Compound & Symmetry & System & Functional & Remark & Result \\
\hline
CoNb3Te8 & P-6m2 & - & r²SCAN+rVV10 & - & magnetic moment per atom 0.07 μ_B/atom \\
AsHfSbTi & P-6m2 & - & r2SCAN & - & mean net atomic charge of Hf from Bader analysis 1.60 e; mean net atomic charge of Ti from Bader analysis 1.37 e; mean net atomic charge of Sb from Bader analysis -1.24 e; mean net atomic charge of As from Bader analysis -1.73 e \\
Os3Pu5 & I4/mcm & - & r2SCAN & - & average Bader volume of Pu 20.4 Å^3; average Bader volume of Os 24.4 Å^3 \\
AcOCl & P4/nmm & - & RS-DDH & - & calculated energy gap 6.65 eV \\
CrLiO4Ti & P4322 & - & r²SCAN+U & - & largest atomic magnetic moment 2.40 Bohr magnetons; magnetic polarization J 0.00 T; min(E_non-FM) − EFM -22 meV per magnetic atom \\
SrBiFeZrO6 & R3 & - & LDA+U & not the ground state & calculated energy gap 1.79 eV \\
CuKSe2TeZr & Cmcm & - & r²SCAN+rVV10 & - & mean net atomic charge of K from Bader analysis 0.81 e; mean net atomic charge of Cu from Bader analysis 0.23 e; mean net atomic charge of Zr from Bader analysis 1.96 e; mean net atomic charge of Te from Bader analysis -0.85 e; mean net atomic charge of Se from Bader analysis -1.07 e \\
4H-CSi & P63mc & interstitial fluorine atom next to an interstitial fluorine atom (F_i–F_i) & r2SCAN & - & charge-state transition level (0/2-) referenced to the VBM 1.58 eV \\
NaS7SiSm3 & P63 & - & r2SCAN & - & DOS effective mass md* of the conduction band 1.6 m₀; effective conduction band density of states (300 K) 4.9e+19 per cm³; energy separation to the next conduction band 0.45 eV; hole effective mass mh* 2.1 m₀; valence band DOS mass 2.7 m₀; effective density of states in the valence band at room temperature 1.1e+20 per cm³ \\
BrCuHgSe & Pmma & - & r²SCAN+rVV10 shifted to the HSE06 gap & - & refractive index na at 589 nm 3.30; nb(589 nm) 2.59; refractive index n in the crystallographic c direction at λ = 589 nm 2.89 \\
LaFe2Ga2B & P4/mmm & - & r2SCAN & - & maximum spin moment within an atomic sphere 2.11 Bohr magnetons; E(best non-AM order) − E(best AM order) -77 meV per magnetic atom \\
Al4Ca2Pt3Rh & P-4m2 & - & r2SCAN & - & distance between the nearest platinum and aluminum atoms 2.47 Å; distance between the nearest rhodium and aluminum atoms 2.47 Å; distance between the nearest calcium and aluminum atoms 3.24 Å \\
Rb3Sc3Se5Te & Cm & - & r2SCAN & - & formation energy per atom -1.79 eV atom⁻¹ \\
AuGa3Sn4Sr2 & P-4m2 & - & r2SCAN & - & bare conduction-electron plasma energy Ep 5.16 eV; lowest principal unscreened plasma frequency 1.80 eV; lowest plasmon frequency 12.08 eV; solar absorptance αs (opaque) 37 %; fraction of daylight transmitted by a 10-nm-thick film 18 %; spectral width of the hyperbolic regime 0.19 eV \\
Al8CeCu4 & I4/mmm & - & r2SCAN & - & density of states at the Fermi level 0.29 per eV per atom \\
O3PdRa2 & Immm & neutral vacancy on the oxygen sublattice (V_O) (next to 2 Pd), 30-atom cell, from the pure elements & BEEF-vdW & doubtful: it includes the strain energy of another functional's geometry & ΔEf 2.66 eV \\
C2H6BaN4O5 & P21/c & - & r²SCAN+rVV10 & - & Ba 5p PDOS per atom integrated over occupied states 6.0; normalized first moment of the occupied Ba 5p projected density of states about the VBM -9.58 eV; C 2p PDOS per atom integrated over occupied states 2.2; normalized first moment of the occupied C 2p projected density of states about the VBM -5.43 eV; O 2p PDOS per atom integrated over occupied states 4.9; normalized first moment of the occupied O 2p projected density of states about the VBM -3.00 eV \\
FrEuMnSe3 & Cmcm & - & r²SCAN+rVV10 & - & Fr-site Vzz 13.0 ×10²¹ V/m²; electric field gradient asymmetry η at the francium nucleus 0.44; Eu-site Vzz 4.76 ×10²¹ V/m²; electric field gradient asymmetry η at the europium nucleus 0.06; abs(CQ) for Eu 104 MHz; position of the highest-frequency peak in the europium NQR spectrum 31.2 MHz \\
AgAlSeTe & Cc & - & r²SCAN and r²SCAN+rVV10 & - & optical permittivity ε_opt 6.92; ionic dielectric constant 2.09; refraction index 2.63; n_max − n_min 0.061; reflectance R (hν < Eg) 0.202; electronic part of the polarisability (αel) 17.2 Å³ per formula unit \\
NbSb3O8 & Pc & - & r2SCAN & - & B/G ratio 1.40; speed of longitudinal sound waves 5.40 km s⁻¹; shear sound velocity 3.26 km s⁻¹; Debye-averaged speed of sound 3.61 km s⁻¹; Debye temperature TD 453 K; κph,min 1.2 W/m·K \\
TlGdZnS3 & Cmcm & - & HSE06 & - & calculated smallest direct band-gap energy Eg,dir 3.16 eV; calculated SOC-corrected band gap 3.06 eV \\
Sr3Zn4 & Immm & - & r2SCAN & - & formation energy per atom -0.22 eV atom⁻¹ \\
CuSiAsS & R3m & electrons & r²SCAN + SOC & The undoped crystal's own electrons and holes change the coefficient by 10 μV/K or more up to 10¹⁹ per cm³ at 600 K and up to 10¹⁹ at 900 K, and the second set's often at heavier doping and lower temperature too. Those values hang on the gap, and on giving electrons and holes the same relaxation time. r2SCAN usually makes a gap too narrow. HSE06 gives these bands a gap of 0.99 eV & peak thermoelectric power factor per relaxation time at room temperature for a thermopower magnitude of 100 μV/K or more 13 ×10¹⁰ W/(m K² s); peak thermoelectric power factor per relaxation time at 600 K for a thermopower magnitude of 100 μV/K or more 53 ×10¹⁰ W/(m K² s) \\
Pt2ReTi3 & P4/mmm & - & PET-OMat-S (machine-learned potential) & - & min. optical phonon freq. at Γ (imag. as negative) 75.51 cm^-1 \\
FrRb4Au5 & P4/mmm & - & r²SCAN shifted to the HSE06 gap & - & ordinary-ray index of refraction at a wavelength of 589 nm 3.12; refractive index n in the crystallographic c direction at λ = 589 nm 3.27 \\
hexagonal MoS2 (0001) covered by cubic AlP (110) & - & - & r²SCAN+rVV10 with HSE06 band edges & - & band offset VBM(AlP) − VBM(MoS2) -0.595 eV; band offset CBM(AlP) − CBM(MoS2) 0.224 eV \\
Ga5In3Sr2 & P-4m2 & - & r2SCAN & - & interband contribution to ε2 at 3 eV 22; interband contribution to ε2 at 5 eV 4.0 \\
Cl12CrMn2Rb6 & I4/mmm & - & r²SCAN+U+rVV10 & - & density of states at the Fermi level 0.036 per eV per atom \\
FePS & P21/c & - & r2SCAN & - & electron polaron coupling constant α 0.359; electron polaron binding energy Ep 21 meV; electron polaron mass 2.1 m₀; effective LO phonon energy ħω_LO 57 meV \\
hexagonal BaAgP (0001) covered by orthorhombic GeSe (100) & - & - & r²SCAN+rVV10 with HSE06 band edges & - & band offset VBM(GeSe) − VBM(BaAgP) -1.29 eV; band offset CBM(GeSe) − CBM(BaAgP) -0.69 eV \\
TaCu3Po4 & P-43m & (100) surface & r²SCAN+rVV10 & may be polar & surface energy 0.60 J/m^2 \\
InSe4Ti2 & Fd-3m & - & r2SCAN & the magnetic order is undecided & largest atomic magnetic moment 1.11 Bohr magnetons; magnetic polarization J 0.19 T; magnitude of the spin polarization at the Fermi level 72 %; min(E_non-FM) − EFM 0.0 meV per magnetic atom \\